compound; symmetry; system; functional; remark; result
Ag3 Au1 In2 La2 Mg2; C2; in the Mg2La2Ag3AuAl2 lattice; r²SCAN; -; lowest zone-centre optic mode frequency (negative when imaginary) 40.27 cm^-1
Au3 Mg1 Sc2; P4/mmm; -; r²SCAN; -; "average atomic basin volume of scandium from Bader analysis 10.8 Å3; average atomic basin volume of magnesium from Bader analysis 6.1 Å3; average atomic basin volume of gold from Bader analysis 28.5 Å3"
famatinite Cu3SbS4; -; -; r²SCAN; -; density of states within about 0.2 eV of the Fermi energy 0.141 states/eV per atom
amorphous Hf2Si2N2O5; -; point defect O_i, mean value for the sites sampled; r²SCAN; "the same calculation in HSE06 failed its lab check in oxides; a learned potential made the glass"; "(+/0) donor level above the valence band 0.21 eV; (0/-) acceptor level above the valence band 1.10 eV; (-/2-) double acceptor level above the valence band 0.70 eV; (0/2-) transition level above the valence band 0.90 eV"
B1 Ba1 F10 P1; P-62m; -; r2SCAN with spin–orbit coupling; -; r²SCAN bandgap including SOC 8.58 eV
Bi1 Hg1 Na1; F-43m; -; HSE06; -; bandgap calculated with spin–orbit coupling (SOC) 0.00 eV
ScNi4P3; P4/mmm; -; r²SCAN; -; "average Bader charge of Sc 1.62 e; average Bader charge of Ni 0.07 e; average Bader charge of P -0.64 e"
C5 Si4 Sn3; P3m1; -; MS-B86bl; -; calculated band-gap energy 0.00 eV
TlPbLaBr6; P-31c; -; r2SCAN+rVV10; -; "basal-plane hole effective mass 0.90 m_0; effective mass of holes in the c direction 1.4 m_0"
N1 Ti1 Zr3; C2/m; -; r²SCAN; -; "N quadrupolar coupling constant C_Q (absolute value) 0.249 MHz; highest-frequency N NQR line 0.241 MHz"
Cd4 Pb1 Se1 Te4; I4/mmm; in the PbSn4SeTe4 lattice; SCAN; -; density of states within about 0.2 eV of the Fermi energy 0.363 states/eV per atom
Ca1 O6 V2 Zn1; P-1; -; r2SCAN+U shifted to the HSE06 gap; -; "static index of refraction (electronic only) 2.04; high-frequency dielectric constant 4.16; refractive index n (λ = 589 nm) 2.18; long-wavelength birefringence 0.092; double refraction for 589 nm light 0.181; photon energy hν at the 1 per micron onset of direct absorption 2.53 eV"